Calculated properties

AuCOBr (Pmmn) | HSE06+D3 | density 4.665 g/cm³ | mean distance to the nearest neighbour 1.638 Å | lattice constant a 4.295 Å | lattice constant b 5.678 Å | lattice constant c 8.900 Å | mean distance from the Au site to its first shell of neighbours 1.916 Å
amorphous W61Co39 | DFT (r2SCAN) (remark: a learned potential made the glass; some cells are partly ordered) | density 16.0 g/cm³
80.2TiO₂·19.8La₂O₃ glass | r2SCAN+rVV10 (remark: a learned potential made the glass) | density 4.956 g/cm³ | Young's modulus 106.205 GPa | mean coordination of the cations 6.468 | mean bond length 2.193 Å | formation energy -3.522 eV/atom
Ti₃Cu₂NiGa₂Al (#38) | DFT (r2SCAN) | density 6.487 g/cm³ | mean distance to the nearest neighbour 2.514 Å | lattice constant a 3.092 Å | lattice constant b 11.95 Å | lattice constant c 6.868 Å | mean distance from the Cu site to its 11 nearest neighbours 2.692 Å
manganese chromium sulfide (Mn₃Cr₃S₈) (#166) | DFT (r2SCAN) | density 3.69 g/cm³
calcium cadmium telluride (Ca₃CdTe₄) (#215) | DFT (r2SCAN) | density 3.67 g/cm³ | energy above competing phases 237 meV/atom | cohesive energy 3.40 eV/atom
67SiO₂·33BaO glass | r2SCAN+rVV10 (remark: a learned potential made the glass) | density 3.705 g/cm³ | Young's modulus 58.8 GPa | mean coordination of the cations 5.25 | mean bond length 2.212 Å | formation energy -3.13 eV/atom
74.3SiO₂·16.4ZnO·6.6Al₂O₃·2.7La₂O₃ glass | r2SCAN+rVV10 (remark: a learned potential made the glass) | density 2.856 g/cm³ | Young's modulus 66.626 GPa | mean coordination of the cations 4.098 | mean bond length 1.757 Å | formation energy -2.877 eV/atom
intermetallic TaAgAl (#74) | DFT (r2SCAN) | density 10.75 g/cm³ | mean distance to the nearest neighbour 2.700 Å | lattice constant a 5.193 Å | lattice constant b 5.227 Å | lattice constant c 7.187 Å | mean distance from the Ag site to its 6 nearest neighbours 2.581 Å
Er2InTe (Cmcm) | DFT (r2SCAN) | density 8.67 g/cm³ | energy above competing phases -26 meV/atom | states at Fermi level 0.45 per eV per atom
As₃₇Te₂₉Se₃₄ glass | r2SCAN+rVV10 (remark: a learned potential made the glass) | density 4.90 g/cm³
intermetallic Ba₆ZnIn (#139) | DFT (r2SCAN) | density 4.06 g/cm³